Simulation summary

| crystal | space group | method | result | experiment |
|---|---|---|---|---|
| Ga7BIn4P8As4 | Fmm2 | PET-OMat-S (machine-learned potential) | Voigt–Reuss–Hill shear modulus 39.86 GPa; Hill-averaged Young's modulus 99.67 GPa; highest Γ-point phonon frequency of the simulation cell 528.5 cm^-1; Ga₂InP₂As–B₂InP₂As mixing energy (Pmm2 endmembers as reference) 18.06 meV atom⁻¹; Poisson's ratio from the Hill-averaged bulk and shear moduli 0.250; empirical Vickers hardness estimate 6.018 GPa | - |
| Ba2BO3Br | P-3m1 | MACE-MPA-0 (machine-learned potential) | Voigt–Reuss–Hill shear modulus 18.16 GPa; Hill-averaged Young's modulus 47.43 GPa; single-crystal elastic constant C11 90.24 GPa; single-crystal elastic constant C12 45.35 GPa; single-crystal elastic constant C13 20.73 GPa; single-crystal elastic constant C33 45.73 GPa | - |
| BaSiCl6 | Fm-3m | DFT-PBEsol | Voigt–Reuss–Hill shear modulus 7.34 GPa; Hill-averaged Young's modulus 19.99 GPa; single-crystal elastic constant C11 61.45 GPa; single-crystal elastic constant C12 5.34 GPa; single-crystal elastic constant C44 1.57 GPa | - |
| α-B | - | DFT-r2SCAN | Voigt–Reuss–Hill shear modulus 209.7 GPa; Hill-averaged Young's modulus 474.7 GPa; single-crystal elastic constant C11 463.2 GPa; single-crystal elastic constant C12 111.5 GPa; single-crystal elastic constant C13 40.60 GPa | B (phase not stated): shear modulus = 201 GPa (ceramic, ultrasonic velocity), Young's modulus = 441 GPa (approximate) |
| MnRb₂S₄Sn | I4̄2m | MACE-MPA-0 (machine-learned potential) | Voigt–Reuss–Hill shear modulus 12.74 GPa; Hill-averaged Young's modulus 32.34 GPa; highest Γ-point phonon frequency of the simulation cell 336.2 cm^-1; Poisson's ratio from the Hill-averaged bulk and shear moduli 0.270; polycrystalline longitudinal elastic wave velocity v_l 3.395 km s⁻¹; transverse acoustic velocity v_T in polycrystalline form 1.907 km s⁻¹ | - |
| Ca₂SSe₂Sr | Immm | PET-MAD-S 1.6 (machine-learned potential) | Voigt–Reuss–Hill shear modulus 34.45 GPa; Hill-averaged Young's modulus 84.41 GPa; Poisson's ratio from the Hill-averaged bulk and shear moduli 0.225; polycrystalline longitudinal elastic wave velocity v_l 5.113 km s⁻¹; transverse acoustic velocity v_T in polycrystalline form 3.045 km s⁻¹; Debye temperature derived from elastic moduli 336.0 K | - |
| GeLiOsV | F4̄3m | DFT-PBEsol | Voigt–Reuss–Hill shear modulus 85.77 GPa; Hill-averaged Young's modulus 224.8 GPa; single-crystal elastic constant C11 262.9 GPa; single-crystal elastic constant C12 165.6 GPa; single-crystal elastic constant C44 125.3 GPa; Poisson's ratio from the Hill-averaged bulk and shear moduli 0.311 | - |
| CdIn₂N₄Sn | I4̄2m | PET-OMat-S (machine-learned potential) | Voigt–Reuss–Hill shear modulus 52.67 GPa; Hill-averaged Young's modulus 137.5 GPa; single-crystal elastic constant C11 159.0 GPa; single-crystal elastic constant C12 97.05 GPa; single-crystal elastic constant C13 97.10 GPa; single-crystal elastic constant C33 156.8 GPa | - |
| InAlO3 | R3m | DFT-PBEsol | Voigt–Reuss–Hill shear modulus 88.57 GPa; Hill-averaged Young's modulus 231.1 GPa; single-crystal elastic constant C11 302.9 GPa; single-crystal elastic constant C12 156.4 GPa; single-crystal elastic constant C13 132.1 GPa | - |
| GaB4P5 | R3m | PET-OMat-S (machine-learned potential) | Voigt–Reuss–Hill shear modulus 103.0 GPa; Hill-averaged Young's modulus 243.1 GPa; single-crystal elastic constant C11 256.0 GPa; single-crystal elastic constant C12 39.16 GPa; single-crystal elastic constant C13 60.37 GPa; single-crystal elastic constant C33 315.5 GPa | - |
| Cd₃Mg₂STe₄ | Cm | PET-OMAD-S (machine-learned potential) | Voigt–Reuss–Hill shear modulus 13.37 GPa; Hill-averaged Young's modulus 36.12 GPa; Poisson's ratio from the Hill-averaged bulk and shear moduli 0.350; polycrystalline longitudinal elastic wave velocity v_l 3.444 km s⁻¹; transverse acoustic velocity v_T in polycrystalline form 1.653 km s⁻¹; Debye temperature derived from elastic moduli 175.2 K | - |
| In2Ga2PAs3 | F-43m | DFT-r2SCAN | Voigt–Reuss–Hill shear modulus 37.58 GPa; Hill-averaged Young's modulus 94.86 GPa; single-crystal elastic constant C11 101.0 GPa; single-crystal elastic constant C12 49.15 GPa; single-crystal elastic constant C44 48.20 GPa | - |